At the r²SCAN+SOC level, valence-band holes in monoclinic ScP3O9 (Cc, No. 9) (remark: The holes are so heavy that they may hop rather than move in bands, which the calculation assumes) shows a maximum S²σ/τ at room temperature of 8.5 ×10¹⁰ W/(m K² s), a maximum S²σ/τ at 600 K of 7.9 ×10¹⁰ W/(m K² s) and a maximum S²σ/τ at 900 K of 7.1 ×10¹⁰ W/(m K² s).
According to r2SCAN meta-GGA, hexagonal Yb (P6_3/mmc, No. 194) has a width of the energy range where the principal components of Re ε differ in sign of 0.00 eV and an interband ε2 averaged over 800–2500 nm of 34.
At the r²SCAN+SOC level, orthorhombic CsLi2Br3 (Immm, No. 71) shows a r2SCAN-calculated gap including spin-orbit effects of 5.10 eV.
According to r2SCAN meta-GGA, orthorhombic HfPtGe (Pnma, No. 62) has a formation energy of -1.0 eV atom⁻¹.
According to PBE0, zircon-type NdCrO4 has a crystallographic density Dx of 5.05 g/cm³ and an energy relative to the most stable decomposition products of -30 meV/atom.
According to r2SCAN meta-GGA, orthorhombic YbPdIn4 (Cmcm, No. 63) has an elastic tensor component C11 of 103 GPa, an elastic tensor component C12 of 37.8 GPa, an elastic tensor component C13 of 58.1 GPa, an elastic tensor component C22 of 126 GPa, an elastic tensor component C23 of 49.6 GPa and an elastic tensor component C33 of 77.7 GPa.
At the r2SCAN meta-GGA level, tetragonal Mn3Pd12Te (P4/mmm, No. 123) shows a Mn 3d PDOS per atom integrated over occupied states of 5.4, a DOS-weighted average of E − EF over occupied Mn 3d states of -2.92 eV, a Pd 4d PDOS per atom integrated over occupied states of 9.4, a DOS-weighted average of E − EF over occupied Pd 4d states of -2.70 eV, a Te 5s PDOS per atom integrated over occupied states of 1.8 and a DOS-weighted average of E − EF over occupied Te 5s states of -12.39 eV.
According to r²SCAN+rVV10, a-C64Si36 (mass density 2.043 g cm⁻³) (remark: a learned potential made the glass) has a harmonic phonon specific heat at 500 K of 1.06 J/g·K and a harmonic phonon specific heat at 600 K of 1.14 J/g·K.
At the r2SCAN meta-GGA level, rhombohedral Ba3Pd8Bi (R3m, No. 160) shows a plasma frequency ωp of 1.97 eV, a vF,rms of 2.30 ×10⁵ m/s, an electrical resistivity times electron MFP of 32.5 ×10⁻¹⁶ Ω m², a lowest Drude plasma frequency of 1.14 eV, a Drude plasma energy (maximum over directions) of 2.28 eV and a resistivity–mean free path product along the best axis of 25.3 ×10⁻¹⁶ Ω m².
According to r2SCAN meta-GGA, orthorhombic YAg7Ga5 (Imm2, No. 44) has an optical reflectivity R at 450 nm of 65 %, an optical reflectivity R at 550 nm of 69 %, an optical reflectivity R at 633 nm of 72 % and an optical reflectivity R at 650 nm of 72 %.
According to r2SCAN meta-GGA, rhombohedral Sc3Ni8Ga (R3m, No. 160) has a cell volume per atom of 13 A^3/atom.
According to r2SCAN meta-GGA, triclinic Cu3TaNbO8 (P1, No. 1) has a computed min. direct gap of 1.16 eV and a bandgap calculated with spin–orbit coupling (SOC) of 1.10 eV.